Simulation summary

* triclinic Ba3Si2B6O16(010) in P-1, terminated by Ba over O, from the bulk band edges: r²SCAN surface IP 5.19 eV
* BSe, sheet, two layers, parallel, Se over Se: r²SCAN+rVV10 IP 5.76 eV
* RbNiBr3 in P63/mmc, (10-10) surface, 18.8 Å film: PBEsol (remark: not the ground state) surface IP 4.62 eV
* C18H14CuN8 in P-1, (010) surface, ending in N over C (out of CH), N, H, H, C, C, H (out of CH), C, C, CNH, H, C and C, from the bulk band edges: r²SCAN+rVV10 surface IP 6.22 eV
* monoclinic AgAlTeSe(11-1) in Cc, terminated by Ag over Se, from the bulk band edges: r²SCAN+rVV10 surface IP 5.55 eV
* BaSi(PO4)2 in C2/m, (100) surface, ending in O over O, from the bulk band edges: HSE06 surface IP 10.11 eV
* monoclinic AcCuTe2(11-1) in P2_1/c: r²SCAN+rVV10 surface IP 4.79 eV
* CuCrO2 in R-3m, (01-12) surface: r²SCAN+U+rVV10 surface IP 5.16 eV
* SrCoRuO5 in C2/c, (100) surface: r²SCAN surface IP 5.20 eV
* rhombohedral Na3LaCl6(11-20) in R-3, 7.0 Å thick: r²SCAN surface IP 7.34 eV
* BaN6 in P21/m, (010) surface, 6.5 Å film: HSE06 surface IP 5.89 eV
* Ba3P4 in Fdd2, (100) surface, ending in P over P and Ba, from the bulk band edges: HSE06 surface IP 3.15 eV
* monoclinic ordered BeGeAs0.5P1.5(001) in C2, terminated by a half-occupied layer of As over Be, from the bulk band edges: r²SCAN surface IP 4.83 eV
* Ba2In2O5 in Ima2, (010) surface: r²SCAN surface IP 5.42 eV
* AgC5O3NH4S in C2, (101) surface, ending in O over H, from the bulk band edges: HSE06 surface IP 6.83 eV
* cubic Rb2PtH6(110) in Fm-3m, 11.9 Å thick: TPSS surface IP 5.65 eV
* melilite-type Y2Be2GeO7(101), terminated by BeO (out of BeO2) over O (out of BeO2) and YO, from the bulk band edges: HSE06 surface IP 8.21 eV
* half-Heusler DyPtSb(311), terminated by a half-occupied layer of Dy over Sb, from the bulk band edges: HSE06 (remark: 4f levels left out) surface IP 3.17 eV
* rhombohedral MnC2O6 in R-3, nanosheet, 2-layer stack: LDA surface IP 8.06 eV
* RbSnCl3 in Amm2, (010) surface, 19.0 Å film: MS0 (remark: doubtful: the cells may differ in a second way, such as a distortion that only some of them made, so their differences needn't come from the stated change) surface IP 5.08 eV
* rhombohedral BiGaO3(11-20) in R-3, 10.3 Å thick: r²SCAN+D3(BJ)-ATM surface IP 6.24 eV
* monoclinic CsVO2(SeO3) in P2_1, (001) slab, terminated by O over Se and O, from the bulk band edges: r²SCAN surface IP 7.44 eV
* Sn(SeO3)2 in P-3, (0001) surface: r²SCAN+rVV10 surface IP 6.23 eV
* cubic Rb2LiAlH6(110) in Fm-3m, 11.3 Å thick: PBEsol+D3(BJ) surface IP 4.20 eV